Simulation summary

Fd-3m TiW(110) [bcc (110)] on Fm-3m KBr(100), fit 2 by r²SCAN+rVV10 -> shortest distance across 2.72 Å, interface dipole 2.72 eV
hexagonal Zn(0001)/monoclinic La2SiO5(010) by r²SCAN+rVV10 -> shortest distance across 2.03 Å, interface dipole 1.29 eV
tetragonal MoSi2(110)/hexagonal Al5C3N(0001) by r²SCAN+rVV10 -> shortest distance across 1.99 Å, interface dipole 0.91 eV
hexagonal VB2(10-12)/monoclinic YTaO4(11-1), lattice match 2 by r²SCAN+rVV10 -> shortest distance across 1.80 Å, interface dipole -0.257 eV
tetragonal TaAs(001)/TiAl3-type NbGa3(001) by r²SCAN+rVV10 -> shortest distance across 2.59 Å
P-62m Pd2Si(11-21) on Cmc21 Si2N2O(100) by r²SCAN+rVV10 -> shortest distance across 1.69 Å
Fm-3m Al(110) on Fddd Sc2Te3(001) by r²SCAN+rVV10 -> shortest distance across 2.73 Å, interface dipole -0.559 eV
Fm-3m TiN(100) on F-43m GaP(110) by r²SCAN+rVV10 -> shortest distance across 2.63 Å, interface dipole -1.65 eV
orthorhombic YSi(001)/tetragonal Ag2BaGeS4(100) by r²SCAN+rVV10 -> shortest distance across 2.27 Å, interface dipole -1.34 eV